First-principles data

non-crystalline TiO₂, iron dopant on a titanium site, site-averaged / r2SCAN (remark: the same calculation in HSE06 failed its lab check; a learned potential made the glass) / (0/-1) CTL above the VBM: 1.04 eV / (-1/-2) CTL above the VBM: 2.61 eV / (-2/-3) CTL above the VBM: 3.02 eV / (+1/-1) CTL above the VBM: 0.82 eV
NaBS2O8 (P2/c), Ca on Na's site / HSE06 / (+1/-1) CTL above the VBM: 4.99 eV / (+1/-1) CTL below the CBM: 3.25 eV
Ba2TiSnO6 (Fm-3m), Fe on Sn's site / r2SCAN with HSE06 band edges (remark: further charges may be stable) / (-1/-2) CTL above the VBM: 3.02 eV / (-1/-2) CTL below the CBM: 1.47 eV
non-crystalline ZrO₂, zinc interstitial, site-averaged / HSE06 (remark: this method failed its lab check; a learned potential made the glass) / (+2/+1) CTL above the VBM: 4.25 eV / (+2/+1) CTL below the CBM: 0.96 eV / (+1/0) CTL above the VBM: 3.60 eV / (+1/0) CTL below the CBM: 1.61 eV / (+2/0) CTL above the VBM: 3.92 eV / (+2/0) CTL below the CBM: 1.29 eV
LiGaSi₂O₆ clinopyroxene (C2/c, No. 15), gallium on the lithium site / r2SCAN with HSE06 band edges (remark: further charges may be stable; The perfect crystal gains by a distortion that a defect or a carrier set off in another calculation, so it is probably unstable at 0 K, and these numbers are for the undistorted form) / (+2/+1) CTL above the VBM: 3.73 eV / (+2/+1) CTL below the CBM: 2.78 eV / (+1/0) CTL above the VBM: 4.22 eV / (+1/0) CTL below the CBM: 2.29 eV
ordered Cd₀.₇₅Zn₀.₂₅Te (I-42m, No. 121), vacancy on the cadmium sublattice, 2a position with (x, y, z) = (0, 0, 0) / r2SCAN+rVV10 with HSE06 band edges / (+2/0) CTL above the VBM: 0.15 eV / (+2/0) CTL below the CBM: 1.56 eV / (0/-1) CTL above the VBM: 0.27 eV / (0/-1) CTL below the CBM: 1.44 eV / (-1/-2) CTL above the VBM: 0.42 eV / (-1/-2) CTL below the CBM: 1.29 eV
Ba₂GeSb₄S₁₀ (P4₂/mbc, No. 135), tellurium dopant on an antimony site, 8h site at (0.13, 0.41, 0) / HSE06 / (+1/-1) CTL above the VBM: 1.07 eV / (+1/-1) CTL below the CBM: 0.78 eV
Rb₂SrThS₄ (P2/m, No. 10), barium dopant on a rubidium site, Wyck. 1e, frac. coords [0.5, 0.5, 0] / HSE06 (remark: further charges may be stable) / (+1/0) CTL above the VBM: 3.09 eV / (+1/0) CTL below the CBM: 0.11 eV
Y(CN₂)F (P2₁/m, No. 11), silicon dopant on a nitrogen site, Wyck. 2e, frac. coords [0.56, 0.25, 0.78] / HSE06 (remark: further charges may be stable) / (0/-1) CTL above the VBM: 2.67 eV / (0/-1) CTL below the CBM: 1.89 eV
Cu₂CdSiSe₂S₂ (C2, No. 5), nitrogen dopant on a selenium site / DD-RSH-CAM (remark: further charges may be stable) / (0/-1) CTL above the VBM: 1.12 eV / (0/-1) CTL below the CBM: 1.29 eV
CaCuP (P6₃/mmc, No. 194), sulfur dopant on a phosphorus site / HSE06 (remark: further charges may be stable) / (+1/0) CTL above the VBM: 0.38 eV / (+1/0) CTL below the CBM: 0.04 eV
CdZn4Se5 (R3m), interstitial H / r2SCAN with HSE06 band edges / (+1/-1) CTL above the VBM: 1.32 eV / (+1/-1) CTL below the CBM: 0.58 eV
Tb₃ONSe₂ (C2/m, No. 12), vanadium dopant on a terbium site, on the 4i (0.39, 0, 0.06) site / r2SCAN with HSE06 band edges (remark: further charges may be stable; 4f levels left out) / (+2/+1) CTL above the VBM: 1.19 eV / (+2/+1) CTL below the CBM: 1.75 eV / (+1/0) CTL above the VBM: 1.91 eV / (+1/0) CTL below the CBM: 1.03 eV
double perovskite La₂MgGeO₆, nitrogen dopant on an oxygen site / HSE06 / (+3/+2) CTL above the VBM: 1.45 eV / (+3/+2) CTL below the CBM: 4.55 eV / (0/-1) CTL above the VBM: 1.99 eV / (0/-1) CTL below the CBM: 4.00 eV
monoclinic hafnia, vacancy on the oxygen sublattice paired with a fluorine dopant on an oxygen site / r2SCAN (remark: at or just beyond a band edge in HSE06) / (-2/-3) CTL above the VBM: 4.92 eV
monoclinic gallium(III) oxide, indium dopant on a gallium site paired with a carbon dopant on an oxygen site / r2SCAN (remark: C_O–In_Ga(+4) may not be converged) / (+4/+3) CTL above the VBM: 1.13 eV